{"compound": "Sc2In3YN6", "space_group": "P3m1", "method": "N12", "cell volume (Z = 1) [Å³]": 146.6}
{"compound": "tetragonal CuFGeP", "space_group": "P4/mmm", "method": "DFT (r2SCAN)", "volume of the conventional unit cell (4 atoms) [Å³]": 58.57}
{"compound": "orthorhombic Ga₂SSe", "space_group": "Imm2", "method": "rev-vdW-DF2", "cell volume V (32 atoms) [Å³]": 748.2, "volume per atom [Å³]": 23.38}
{"compound": "tetragonal Ba₄Cu₃O₁₂Re", "space_group": "I4/mmm", "method": "r²SCAN+U", "unit cell volume (Z = 2) [Å³]": 531.2}